First-principles data

Crystal; Symmetry; Functional; Remark; top zone-centre optical mode [cm-1]
B1 Ti1; Pnma; r²SCAN; without LO-TO splitting; 774
B7 N6 Sb1; R3m; PBEsol; without LO-TO splitting; 1228